Computed values

r²SCAN gives CaCuGa<sub>2</sub>Al (I-4m2, no. 119) a bare Drude plasma energy of 5.62 eV, a lowest principal unscreened plasma frequency of 5.14 eV, a first (lowest) plasmon energy of 13.94 eV, an opaque-surface solar absorptance α<sub>sol</sub> of 43 %, a visible light transmittance of a 10 nm film of 24 % and a width of the hyperbolic frequency range of 0.00 eV.
r²SCAN gives TaVGe (Pnma, no. 62) a bare Drude plasma energy of 2.95 eV, a lowest principal unscreened plasma frequency of 2.49 eV, a first (lowest) plasmon energy of 20.82 eV, an opaque-surface solar absorptance α<sub>sol</sub> of 43 %, a visible light transmittance of a 10 nm film of 24 % and a width of the hyperbolic frequency range of 0.00 eV.
r2SCAN+rVV10 predicts that Zr<sub>3</sub>SbSe<sub>8</sub> (R-3m, no. 166) has a bare Drude plasma energy of 1.80 eV, a lowest principal unscreened plasma frequency of 0.44 eV, a first (lowest) plasmon energy of 18.40 eV, an interband absorption onset energy of 0.43 eV, an opaque-surface solar absorptance α<sub>sol</sub> of 67 % and a visible light transmittance of a 10 nm film of 41 %.
r²SCAN predicts that PdAsSe (P213) has a bare Drude plasma energy of 3.56 eV, a first (lowest) plasmon energy of 19.88 eV, an opaque-surface solar absorptance α<sub>sol</sub> of 48 %, a visible light transmittance of a 10 nm film of 30 % and an average interband ε₂ between 800 and 2500 nm of 28.
r²SCAN gives NiPd<sub>2</sub>Zn<sub>3</sub> (P4/mmm, no. 123) a bare Drude plasma energy of 6.60 eV, a lowest principal unscreened plasma frequency of 5.95 eV, a first (lowest) plasmon energy of 11.80 eV, a −Re(ε)/Im(ε) at a wavelength of 633 nm of 0.56, an opaque-surface solar absorptance α<sub>sol</sub> of 34 % and a visible light transmittance of a 10 nm film of 35 %.
r²SCAN gives YMgPtZn (F-43m, no. 216) a bare Drude plasma energy of 5.95 eV, a first (lowest) plasmon energy of 12.93 eV, a −Re(ε)/Im(ε) at a wavelength of 633 nm of 1.4, an opaque-surface solar absorptance α<sub>sol</sub> of 33 %, a visible light transmittance of a 10 nm film of 58 % and an average interband ε₂ between 800 and 2500 nm of 31.
r²SCAN predicts that Sr<sub>2</sub>NiAuN (P4/mmm, no. 123) has a bare Drude plasma energy of 3.56 eV, a lowest principal unscreened plasma frequency of 2.84 eV, a first (lowest) plasmon energy of 2.96 eV, an above-plasmon transparency window width of 0.00 eV, an opaque-surface solar absorptance α<sub>sol</sub> of 50 % and a visible light transmittance of a 10 nm film of 46 %.
r²SCAN predicts that W2CuAl5 (P4/mmm) has a bare Drude plasma energy of 2.08 eV, a lowest principal unscreened plasma frequency of 1.82 eV, a first (lowest) plasmon energy of 18.87 eV, an opaque-surface solar absorptance α<sub>sol</sub> of 52 %, a visible light transmittance of a 10 nm film of 20 % and a width of the hyperbolic frequency range of 0.00 eV.
r²SCAN predicts that BiIn<sub>2</sub>MoO<sub>8</sub> (Cmmm, no. 65) has a bare Drude plasma energy of 2.88 eV, a lowest principal unscreened plasma frequency of 0.11 eV, a first (lowest) plasmon energy of 1.35 eV, an interband absorption onset energy of 1.50 eV, an above-plasmon transparency window width of 0.15 eV and an opaque-surface solar absorptance α<sub>sol</sub> of 72 %.
r²SCAN predicts that As<sub>3</sub>P (Cmcm, no. 63) has a bare Drude plasma energy of 2.83 eV, a lowest principal unscreened plasma frequency of 1.67 eV, a first (lowest) plasmon energy of 18.97 eV, an opaque-surface solar absorptance α<sub>sol</sub> of 44 % and a width of the hyperbolic frequency range of 0.07 eV.
r2SCAN+rVV10 predicts that AgTaNbS<sub>4</sub> (P3m1, no. 156) has a bare Drude plasma energy of 2.44 eV, a lowest principal unscreened plasma frequency of 0.39 eV, a first (lowest) plasmon energy of 0.87 eV, an above-plasmon transparency window width of 0.32 eV, an opaque-surface solar absorptance α<sub>sol</sub> of 67 % and a visible light transmittance of a 10 nm film of 53 %.
r²SCAN gives Ti<sub>5</sub>Mn<sub>4</sub>Au (P4/mmm, no. 123) a bare Drude plasma energy of 3.66 eV, a lowest principal unscreened plasma frequency of 3.39 eV, a first (lowest) plasmon energy of 10.13 eV, an opaque-surface solar absorptance α<sub>sol</sub> of 42 %, a visible light transmittance of a 10 nm film of 20 % and a width of the hyperbolic frequency range of 0.00 eV.